VUCsO₆ [P2₁/c], (001) surface, terminated by O over O and U by DFT-r2SCAN => Δz of surface O (positive away from the slab center) -0.09 angstrom
BaAl₂O₇B₂ [R32], (0001) surface, terminated by a half-occupied layer of Ba over O₃B by DFT-r2SCAN => Δz of surface Ba (positive away from the slab center) -0.71 angstrom